First-principles data

[RPBE] SmNiGa (space group Pnma), (101) surface: RPBE E_ads(N2, molecular) = -0.48 eV
[RPBE] NaB6(001) surface (space group Cmmm): RPBE E_ads(N2, molecular) = -0.18 eV